Computed values

Li4GeO4 [Cmcm], F on O's site, site 8f at 0 0.2 0.51; r2SCAN with HSE06 band edges; (+/0) donor level above the valence band 4.29 eV; (+/0) donor level below the conduction band 1.90 eV; (0/−) acceptor level above the valence band 4.49 eV; (0/−) acceptor level below the conduction band 1.70 eV
hexagonal BaGeTeO₆ [P6̄c2, hexagonal], N-on-O substitution; DD-RSH-CAM; (+/0) donor level above the valence band 2.83 eV; (+/0) donor level below the conduction band 4.14 eV; (0/−) acceptor level above the valence band 4.50 eV; (0/−) acceptor level below the conduction band 2.48 eV
Y3O4Br [Cmcm], C on O's site, site 8f at 0 0.27 0.09; DFT-HSE06 (remark: further charges may be stable); (+/0) donor level above the valence band 3.30 eV; (+/0) donor level below the conduction band 2.47 eV; (0/−) acceptor level above the valence band 3.43 eV; (0/−) acceptor level below the conduction band 2.35 eV; (−/2−) double acceptor level above the valence band 4.15 eV; (−/2−) double acceptor level below the conduction band 1.63 eV
AuAlTe2 [Ibam], interstitial H; DD-RSH-CAM; (+/0) donor level above the valence band 1.01 eV; (+/0) donor level below the conduction band 0.60 eV; (0/−) acceptor level above the valence band 1.46 eV; (0/−) acceptor level below the conduction band 0.15 eV
majindeite (Mg₂Mo₃O₈), Cr-on-Mg substitution, Wyckoff site 2b, x = 1/3, y = 2/3, z = 0; DFT-HSE06 (remark: further charges may be stable); (3+/+) transition level above the valence band 0.44 eV; (3+/+) transition level below the conduction band 1.46 eV; (+/0) donor level above the valence band 1.46 eV; (+/0) donor level below the conduction band 0.45 eV
half-Heusler ZrCoBi, C-on-Bi substitution; r2SCAN with HSE06 band edges; (0/−) acceptor level above the valence band 0.62 eV; (0/−) acceptor level below the conduction band 0.70 eV
monoclinic magnesium zinc oxide MgZn₃O₄ [Cm, monoclinic], interstitial H; DFT-HSE06; (+/0) donor level above the valence band 3.02 eV; (+/0) donor level below the conduction band 0.05 eV
chalcopyrite zinc germanium arsenide, Li-on-Zn substitution; r2SCAN with HSE06 band edges; (0/−) acceptor level above the valence band 0.01 eV; (0/−) acceptor level below the conduction band 1.02 eV
orthorhombic magnesium orthogermanate [Imma, orthorhombic], Mg antisite on the Ge site; r2SCAN with HSE06 band edges; (−/2−) double acceptor level above the valence band 2.57 eV; (−/2−) double acceptor level below the conduction band 2.36 eV
rhombohedral lithium hexafluoroarsenate [R3̄, rhombohedral], Si-on-As substitution; r2SCAN with HSE06 band edges (remark: further charges may be stable); (0/−) acceptor level above the valence band 4.14 eV; (0/−) acceptor level below the conduction band 4.23 eV
tetragonal Zn₂TeSe [I4̄2d, tetragonal], Se vacancy defect; DD-RSH-CAM; (2+/0) transition level above the valence band 1.19 eV; (2+/0) transition level below the conduction band 1.61 eV; (0/−) acceptor level above the valence band 2.03 eV; (0/−) acceptor level below the conduction band 0.76 eV; (−/2−) double acceptor level above the valence band 2.17 eV; (−/2−) double acceptor level below the conduction band 0.63 eV
zinc-blende gallium phosphide [F4̄3m, cubic], defect pair of a Ga vacancy defect and a Zn-on-Ga substitution; DFT-HSE06 (remark: the host may rearrange around Zn_Ga–v_Ga(-2); Zn_Ga–v_Ga can rearrange into a lower defect); (2−/3−) triple acceptor level above the valence band 1.14 eV; (2−/3−) triple acceptor level below the conduction band 1.10 eV